Calculated properties

With DFT-r2SCAN, we obtain for monoclinic BrMgS2Sb (C2/m, no. 12) a hole effective mass mh* harmonically averaged over directions of 2.666 m_0.
With DFT-r2SCAN, we obtain for KRb2Cu3P2 (R-3m) a hole effective mass mh* harmonically averaged over directions of 1.165 m_0.
With DFT-r2SCAN, we obtain for monoclinic MgMnMo2O8 (P2, no. 3) (superlattice period 1 + 1) (remark: doubtful) a hole effective mass mh* harmonically averaged over directions of 1.370 m_0.
With TASK, we obtain for BeZn3SeTe3 (Amm2) a hole effective mass mh* harmonically averaged over directions of 0.303 m_0.
With DFT-PBEsol, we obtain for trigonal GeO6Ti2 (P-31m, no. 162) a hole effective mass mh* harmonically averaged over directions of 0.976 m_0, a Voigt–Reuss–Hill shear modulus of 133.1 GPa, a VRH-averaged elastic modulus E of 335.9 GPa, an elastic modulus C11 of 429.1 GPa and an elastic modulus C12 of 156.7 GPa.
With vdW-DF, we obtain for tetragonal Br5ClRb2Sn (I4mm, no. 107) (remark: doubtful) a hole effective mass mh* harmonically averaged over directions of 1.347 m_0.
Calculations on trigonal O2Zr (P3121, no. 152) with WC (remark: doubtful) yield a hole effective mass mh* harmonically averaged over directions of 1.986 m_0.
With DFT-r2SCAN, we obtain for Ca5MgIr2O12 (P1) (remark: doubtful) a hole effective mass mh* harmonically averaged over directions of 2.649 m_0.
Calculations on tetragonal Al2S3 (I41md, no. 109) (in the Al2Se3 lattice) with mBJ+SOC (remark: doubtful) yield a hole effective mass mh* harmonically averaged over directions of 4.199 m_0.
With LAK, we obtain for rhombohedral B2Ga2P3Sb (R3m, no. 160) ((0001) biaxial strain, ε = +3%) a hole effective mass mh* harmonically averaged over directions of 0.237 m_0.
Calculations on Au3NbS3Se (R3m) (on the lattice of Ag3NbS3Se) with DFT-PBEsol yield a hole effective mass mh* harmonically averaged over directions of 0.474 m_0, a Voigt–Reuss–Hill shear modulus of 20.50 GPa, a VRH-averaged elastic modulus E of 51.24 GPa, an elastic modulus C11 of 60.98 GPa and an elastic modulus C12 of 19.53 GPa.
Calculations on orthorhombic N3Sc2Y (Pmmn, no. 59) with LMBJ yield a hole effective mass mh* harmonically averaged over directions of 0.407 m_0.
With DFT-PBEsol, we obtain for tetragonal ordered CdS0.25Se0.25Te0.5 (I-42m, no. 121) a hole effective mass mh* harmonically averaged over directions of 0.139 m_0, a Voigt–Reuss–Hill shear modulus of 14.80 GPa, a VRH-averaged elastic modulus E of 40.26 GPa, an elastic modulus C11 of 60.41 GPa, an elastic modulus C12 of 42.36 GPa and an elastic modulus C13 of 41.80 GPa.
With r2SCAN+rVV10, we obtain for orthorhombic SiTe (Cmc21, no. 36) (remark: doubtful) a hole effective mass mh* harmonically averaged over directions of 0.402 m_0.
With mBJ, we obtain for monoclinic ordered Ga0.4Al0.6As0.2Sb0.8 (Cm, no. 8) a hole effective mass mh* harmonically averaged over directions of 0.200 m_0.
Calculations on tetragonal ordered Mg0.5Hg0.25Zn0.25S (I-42m, no. 121) (+0.75% [100]/[001] shear strain) with vdW-DF-cx yield a hole effective mass mh* harmonically averaged over directions of 0.458 m_0.